Simulation summary

cubic nickel diphosphide was studied in r²SCAN, where its mean phonon frequency equals 310 cm-1, its equivalent Debye temperature for the first phonon frequency moment equals 595 K, its maximum phonon gap equals 78 cm-1, its phonon zero-point energy EZP equals 57.7 meV/atom and its mass-specific isochoric heat capacity at 298 K equals 0.511 J g⁻¹ K⁻¹.

Within Stillinger-Weber (force field), HgZn7S7Se in P3m1 (remark: without LO-TO splitting) is found to have a maximum zone-center phonon frequency (no LO-TO splitting) of 467 cm-1.

Hole carriers in Sr2LaTaO6 in P21/c was studied in r2SCAN + SOC (remark: The holes are so heavy that they may hop rather than move in bands, which the calculation assumes), where its Seebeck coefficient at 600 K and a carrier concentration of 1e+18 cm⁻³ equals 827 μV/K, its Seebeck coefficient at 600 K and a carrier concentration of 1e+19 cm⁻³ equals 628 μV/K, its Seebeck coefficient at 600 K and a carrier concentration of 1e+20 cm⁻³ equals 430 μV/K and its Seebeck coefficient at 600 K and a carrier concentration of 1e+21 cm⁻³ equals 231 μV/K.

Within r²SCAN, SrMgZn11 in C2/m is found to have a reflectance at 450 nm of 77 %, a reflectance at 550 nm of 77 %, a reflectance at 633 nm of 77 % and a reflectance at 650 nm of 77 %.